DFT results

Task: estimate the r²SCAN+rVV10 result for InNbCl6 (C2/m).
Answer: ΔE_f -1.4 eV atom⁻¹

Q: What does r2SCAN meta-GGA give for Y2Pd3Al5 (Ibam)?
A: The ΔE_f is -0.8 eV atom⁻¹.

Task: estimate the r2SCAN meta-GGA result for AuO (C2/m).
Answer: ΔE_f -0.1 eV atom⁻¹

Q: What does r2SCAN meta-GGA give for Sr2PN3 (Cmce)?
A: The ΔE_f is -1.2 eV atom⁻¹.

Q: What does r²SCAN+D3(BJ)-ATM give for TlAlPAs (R3m)?
A: The ΔE_f is -0.2 eV atom⁻¹.

Task: estimate the r2SCAN meta-GGA result for La8NiRuRh2 (P2/m).
Answer: ΔE_f -0.4 eV atom⁻¹

Q: What does PET-OMat-S (machine-learned potential) give for Mn5In (Cmmm)?
A: The ΔE_f is 0.2 eV atom⁻¹.

Q: What does r2SCAN meta-GGA give for YbGa (Pm-3m)?
A: The ΔE_f is -0.6 eV atom⁻¹.

Q: What does optPBE-vdW give for Ti3Ru3C2N4 (P3m1)?
A: The ΔE_f is -0.6 eV atom⁻¹.

Q: What does DFT (PBEsol) give for chalcopyrite-type CuPN2 (remark: doubtful: two programs disagree under PBEsol)?
A: The ΔE_f is -0.3 eV atom⁻¹.

Q: What does r2SCAN meta-GGA give for a random alloy of Zr0.75Hf0.25Ge2 (Cmcm)?
A: The ΔE_f is -0.6 eV atom⁻¹.

Task: estimate the r²SCANh result for Sr3Ga2O6 (R-3).
Answer: ΔE_f -2.6 eV atom⁻¹

Q: What does HSE06 hybrid DFT give for ordered Ba0.5Ca0.5HfO3 (Fm-3m)?
A: The ΔE_f is -3.4 eV atom⁻¹.

Q: What does r2SCAN meta-GGA give for RbTlCdF4 (I4mm)?
A: The ΔE_f is -2.4 eV atom⁻¹.

Q: What does TM give for ordered Ta0.5Nb0.5W0.5Mo0.5 (P4222) (remark: doubtful: it includes the strain energy of another functional's geometry)?
A: The ΔE_f is -0.1 eV atom⁻¹.

Task: estimate the r²SCAN+rVV10 result for SnSeS (P63mc).
Answer: ΔE_f -0.5 eV atom⁻¹

Q: What does r2SCAN meta-GGA give for Mg2Pd4AuSb (R-3m)?
A: The ΔE_f is -0.6 eV atom⁻¹.

Task: estimate the DFT (PBEsol) result for TiCo2AsP (P-3m1) (2 + 2 superlattice).
Answer: ΔE_f -0.7 eV atom⁻¹

Q: What does r2SCAN meta-GGA give for Ti4NiBi2 (I4/mcm)?
A: The ΔE_f is -0.3 eV atom⁻¹.

Q: What does WC give for Ca2AuP (R3m) (remark: doubtful: it includes the strain energy of another functional's geometry)?
A: The ΔE_f is -0.9 eV atom⁻¹.

Task: estimate the r²SCAN+rVV10 result for GeNb3Te6 (Pnma).
Answer: ΔE_f -0.6 eV atom⁻¹

Q: What does r2SCAN meta-GGA give for CaMgGa4Te8 (P-4)?
A: The ΔE_f is -0.7 eV atom⁻¹.

Task: estimate the r2SCAN meta-GGA result for La6PdAl2 (P-62m).
Answer: ΔE_f -0.4 eV atom⁻¹

Task: estimate the HSE06 hybrid DFT result for Cu3Zn2SbO6 (C2/m).
Answer: ΔE_f -1.1 eV atom⁻¹